DFT results

Compound; Space group; Method; Calculated separation of the self-trapped hole level from the CBM (any SOC correction included in the gap) [eV]
Ca1 Ge1 Li2 O4; I-42m, #121; derived from HSE06, and from the study of self-trapping (r²SCAN, with the carrier's self-interaction removed), with any spin-orbit correction; 4.11